First-principles data

Compound	Symmetry	System	Functional	Remark	a-axis length [Å]	Unit cell dimension b [Å]	Cell length c [Å]	⟨d⟩ from the doped site to its 4 NNs [Å]	ΔV_atom/V_atom [%]
ordered Sn0.25Ge0.75	Pmn2_1, No. 31	substitutional P impurity at the Ge site (P_Ge) (site 3 of 6), 8.33% P-doped	r²SCAN	doubtful: the k-mesh, or the interpolation on it, may be too coarse	4.250	13.54	7.145	2.511	-0.187